Computed values

1. trigonal hafnium titanium carbide (Hf2TiC3) [P-3m1]: PBEsol wavenumber of the lowest-lying optical phonon at the Brillouin zone centre (negative if imaginary) 126.3 cm-1, isotropically averaged linear thermal expansion coefficient (TEC) at 300 K 5.548 ×10⁻⁶ K⁻¹, α⊥c(300 K) 5.713 ×10⁻⁶ K⁻¹, linear thermal expansion coefficient parallel to the c axis at 300 K 5.218 ×10⁻⁶ K⁻¹, mean Gruneisen parameter ⟨γ⟩ (300 K) 1.595, constant-pressure heat capacity at 300 K 111.06 J/(mol K)
2. pyrite-type iron ditelluride (FeTe2): PET-OMAD-S (machine-learned potential) wavenumber of the lowest-lying optical phonon at the Brillouin zone centre (negative if imaginary) 94.32 cm-1, isotropically averaged linear thermal expansion coefficient (TEC) at 300 K 7.994 ×10⁻⁶ K⁻¹, mean Gruneisen parameter ⟨γ⟩ (300 K) 1.340, constant-pressure heat capacity at 300 K 71.01 J/(mol K), 298.15 K entropy 96.57 J/(mol K); vs observed: FeTe2 (Pnnm): heat capacity 73.89 J/(mol K) (302.2 K); FeTe2 (ε, Pnnm): standard entropy 23.94 cal/(mol K) (298 K)
3. HgBeS2 [R3m]: PET-OMAD-S (machine-learned potential) wavenumber of the lowest-lying optical phonon at the Brillouin zone centre (negative if imaginary) 63.67 cm-1, isotropically averaged linear thermal expansion coefficient (TEC) at 300 K 6.302 ×10⁻⁶ K⁻¹, α⊥c(300 K) 15.83 ×10⁻⁶ K⁻¹, linear thermal expansion coefficient parallel to the c axis at 300 K -12.76 ×10⁻⁶ K⁻¹, mean Gruneisen parameter ⟨γ⟩ (300 K) 0.663, constant-pressure heat capacity at 300 K 86.36 J/(mol K)